First-principles data

Formula & Space group & Theory & Remark & Result \\
\hline
Fe3GaN & Pm-3m, #221 & LAK & doubtful: a missing or small moment may come from starting with too little spin, or none & volume of the unit cell 52.32 Å³; number of atoms in the cell 5 \\
La3Ti4O12 & Pm, #6 & DFT (PBE) & - & volume of the unit cell 240.0 Å³; number of formula units Z 1 \\
BaCd2O3 & P-3m1 & r2SCAN meta-GGA & - & volume of the unit cell 92.33 Å³; number of atoms in the cell 6 \\
Be3NbN3 & P-6m2, #187 & r2SCAN meta-GGA & - & volume of the unit cell (Z = 1) 55.51 Å³ \\
Ir2RhCu21 & P2/m, #10 & r2SCAN meta-GGA & - & volume of the unit cell 284.6 Å³; number of formula units Z 1; volume per atom 11.86 Å³ \\
InGa3As4 & P-4m2, #115 & GFN1-xTB (tight binding) & - & volume of the unit cell 194.8 Å³; number of formula units Z 1 \\
ordered NaSn0.5Ge0.5Cl3 & R3, #146 & vdW-DF & - & volume of the unit cell (hexagonal axes, 30 atoms) 884.6 Å³ \\
CoNiV2Sb4 & P-3m1 & r2SCAN meta-GGA & - & volume of the unit cell (8 atoms) 145.5 Å³ \\
Mn3Fe3Pb2 & P-6m2, #187 & PET-OMat-S (machine-learned potential) & - & volume of the unit cell (8 atoms) 126.4 Å³; volume per atom 15.80 Å³ \\
CuAgIn2S4 & I-4, #82 & PET-OMAD-S (machine-learned potential) & - & volume of the unit cell (16 atoms) 356.3 Å³; volume per atom 22.27 Å³ \\
Hf2MoIn & Cmmm & MS-PBEl & - & volume of the unit cell 158.2 Å³; number of atoms in the cell 8 \\
Hf3TlB5 & P-6m2, #187 & r2SCAN meta-GGA & - & volume of the unit cell (18 atoms) 218.7 Å³ \\
GdAsO4 & I41/amd & DFT (PBEsol) & - & volume of the unit cell (Z = 4) 322.9 Å³; volume per atom 13.45 Å³ \\
Ge3C & P-6m2 & MACE-MPA-0 (machine-learned potential) & - & volume of the unit cell 146.4 Å³; number of atoms in the cell 8 \\
Cs2LiMgAsTe & P21/m, #11 & r2SCAN+rVV10 & - & volume of the unit cell (Z = 2) 386.2 Å³ \\
Sc2Hf2Zr & R-3m, #166 & DFT (PBEsol) & - & volume of the unit cell (hexagonal axes, 15 atoms) 333.7 Å³; volume per atom 22.25 Å³ \\
TaNi3 & Fmmm, #69 & r2SCAN meta-GGA & - & volume of the unit cell (Z = 4) 192.5 Å³ \\
ScTaRh6 & Fm-3m & r2SCAN meta-GGA & - & volume of the unit cell (Z = 4) 465.9 Å³; volume per atom 14.56 Å³ \\
Ni2AuGa & Fm-3m, #225 & r2SCAN meta-GGA & - & volume of the unit cell (16 atoms) 208.2 Å³ \\
Y2W3O12 & Pba2, #32 & r2SCAN0 & - & volume of the unit cell (68 atoms) 1130 Å³ \\
BaIn2AgZn & I4mm, #107 & r2SCAN+D3(BJ)+SOC & - & volume of the unit cell (Z = 2) 254.2 Å³; volume per atom 25.42 Å³ \\
Rh2O3 & R-3c, #167 & r2SCAN0 & - & volume of the unit cell (hexagonal axes, Z = 6) 309.6 Å³ \\
BiSb7P6Se2 & Cm, #8 & DFT (PBEsol) & - & volume of the unit cell 753.2 Å³; number of atoms in the cell 32 \\
Pt2ZnAl & P4/mmm, #123 & DFT (PBEsol) & - & volume of the unit cell (Z = 1) 56.33 Å³ \\